Simulation summary

Tl4OTe (P21/m) by r2SCAN+rVV10 => mean Bader basin volume (Tl) 31.4 Å³, mean Bader basin volume (O) 14.9 Å³, mean Bader basin volume (Te) 40.6 Å³
Tl2U2HfTe6 (C2/m) by r2SCAN+rVV10 => mean Bader basin volume (Tl) 32.3 Å³, mean Bader basin volume (U) 24.1 Å³, mean Bader basin volume (Hf) 15.6 Å³, mean Bader basin volume (Te) 43.8 Å³
V2Pd8Ag (C2/m) by r²SCAN => mean Bader basin volume (V) 10.1 Å³, mean Bader basin volume (Pd) 16.1 Å³, mean Bader basin volume (Ag) 15.3 Å³
Co6Al19 (C2/m) by r²SCAN => mean Bader basin volume (Co) 31.0 Å³, mean Bader basin volume (Al) 8.8 Å³
Mg5Te4S (P3m1) by r2SCAN+rVV10 => mean Bader basin volume (Mg) 7.4 Å³, mean Bader basin volume (Te) 57.2 Å³, mean Bader basin volume (S) 45.0 Å³
CaPd3O4 (Pm-3n) by r²SCAN => mean Bader basin volume (Ca) 11.0 Å³, mean Bader basin volume (Pd) 14.5 Å³, mean Bader basin volume (O) 10.3 Å³
In5Bi (C2/m) by r²SCAN => mean Bader basin volume (In) 27.1 Å³, mean Bader basin volume (Bi) 32.9 Å³
RuCuZn4 (Cmmm) by r²SCAN => mean Bader basin volume (Ru) 18.9 Å³, mean Bader basin volume (Cu) 13.6 Å³, mean Bader basin volume (Zn) 16.1 Å³
Sr2Au5Ga3 (P-4m2) by r²SCAN => mean Bader basin volume (Sr) 18.8 Å³, mean Bader basin volume (Au) 24.8 Å³, mean Bader basin volume (Ga) 18.7 Å³
TlBa5I4 (I4/m) by r2SCAN+rVV10 => mean Bader basin volume (Tl) 64.4 Å³, mean Bader basin volume (Ba) 32.3 Å³, mean Bader basin volume (I) 52.5 Å³
KPd2Te3 (R-3m) by r2SCAN+rVV10 => mean Bader basin volume (K) 22.4 Å³, mean Bader basin volume (Pd) 21.3 Å³, mean Bader basin volume (Te) 36.7 Å³
C8H4ClF3N4 (P212121) by r2SCAN+rVV10 => mean Bader basin volume (C) 8.3 Å³, mean Bader basin volume (H) 6.0 Å³, mean Bader basin volume (N) 14.0 Å³, mean Bader basin volume (Cl) 29.7 Å³, mean Bader basin volume (F) 15.1 Å³
RbLaMnWO6 (P21) by r2SCAN+U => mean Bader basin volume (Rb) 20.7 Å³, mean Bader basin volume (La) 17.7 Å³, mean Bader basin volume (Mn) 9.8 Å³, mean Bader basin volume (W) 8.5 Å³, mean Bader basin volume (O) 12.8 Å³
Sr2GaO3Cl (P4/nmm) by r²SCAN => mean Bader basin volume (Sr) 16.3 Å³, mean Bader basin volume (Ga) 7.7 Å³, mean Bader basin volume (O) 13.9 Å³, mean Bader basin volume (Cl) 27.7 Å³
silver copper selenide (C2/m) by r²SCAN => mean Bader basin volume (Ag) 19.6 Å³, mean Bader basin volume (Cu) 14.2 Å³, mean Bader basin volume (Se) 26.2 Å³
Fe6CoNi (R-3m) by r²SCAN => mean Bader basin volume (Fe) 11.3 Å³, mean Bader basin volume (Co) 11.9 Å³, mean Bader basin volume (Ni) 12.3 Å³
silver tetrachloropalladate(II) (Cmce) by r²SCAN => mean Bader basin volume (Ag) 20.0 Å³, mean Bader basin volume (Pd) 18.0 Å³, mean Bader basin volume (Cl) 26.1 Å³
Rh5Ga2Ge (Pbam) by r²SCAN => mean Bader basin volume (Rh) 15.5 Å³, mean Bader basin volume (Ga) 10.8 Å³, mean Bader basin volume (Ge) 11.4 Å³
LiMnP3O9 (P212121) by r2SCAN+U => mean Bader basin volume (Li) 3.1 Å³, mean Bader basin volume (Mn) 9.8 Å³, mean Bader basin volume (P) 2.9 Å³, mean Bader basin volume (O) 15.5 Å³
Mg5Ag4 (I4/mmm) by r²SCAN => mean Bader basin volume (Mg) 9.5 Å³, mean Bader basin volume (Ag) 30.0 Å³
IrPd4Zn5 (P4/mmm) by r²SCAN => mean Bader basin volume (Ir) 18.1 Å³, mean Bader basin volume (Pd) 16.5 Å³, mean Bader basin volume (Zn) 10.8 Å³
CsTl3Cl4 (Cmmm) by r2SCAN+rVV10 => mean Bader basin volume (Cs) 37.2 Å³, mean Bader basin volume (Tl) 33.3 Å³, mean Bader basin volume (Cl) 34.2 Å³
YAuGa3 (I-4m2) by r²SCAN => mean Bader basin volume (Y) 16.8 Å³, mean Bader basin volume (Au) 24.3 Å³, mean Bader basin volume (Ga) 17.7 Å³
NiRu3Sb8 (P2/m) by r²SCAN => mean Bader basin volume (Ni) 13.8 Å³, mean Bader basin volume (Ru) 18.5 Å³, mean Bader basin volume (Sb) 23.5 Å³
LaUPu2O8 (Pmmm) by r2SCAN+U => mean Bader basin volume (La) 17.1 Å³, mean Bader basin volume (U) 14.8 Å³, mean Bader basin volume (Pu) 15.6 Å³, mean Bader basin volume (O) 12.5 Å³
Mn2FeMoO6 (P1) by r2SCAN+U => mean Bader basin volume (Mn) 9.9 Å³, mean Bader basin volume (Fe) 7.9 Å³, mean Bader basin volume (Mo) 9.4 Å³, mean Bader basin volume (O) 12.2 Å³
Ti2Pd2Sn (Cmcm) by r²SCAN => mean Bader basin volume (Ti) 11.4 Å³, mean Bader basin volume (Pd) 19.9 Å³, mean Bader basin volume (Sn) 20.7 Å³
VMn2Pd5 (Pbam) by r²SCAN => mean Bader basin volume (V) 10.8 Å³, mean Bader basin volume (Mn) 11.2 Å³, mean Bader basin volume (Pd) 17.0 Å³
BiZnO2F (P21/m) by r2SCAN+rVV10 => mean Bader basin volume (Bi) 20.8 Å³, mean Bader basin volume (Zn) 9.9 Å³, mean Bader basin volume (O) 13.0 Å³, mean Bader basin volume (F) 14.9 Å³
MgTi14O25 (C2/c) by r2SCAN+U => mean Bader basin volume (Mg) 4.8 Å³, mean Bader basin volume (Ti) 7.8 Å³, mean Bader basin volume (O) 14.2 Å³
C8H12Cl6N4O2Re (P21/c) by r2SCAN+rVV10 => mean Bader basin volume (Re) 13.3 Å³, mean Bader basin volume (C) 9.1 Å³, mean Bader basin volume (O) 18.4 Å³, mean Bader basin volume (N) 14.1 Å³, mean Bader basin volume (H) 3.9 Å³, mean Bader basin volume (Cl) 29.6 Å³
SrNi3B (Imma) by r²SCAN => mean Bader basin volume (Sr) 17.8 Å³, mean Bader basin volume (Ni) 15.3 Å³, mean Bader basin volume (B) 9.4 Å³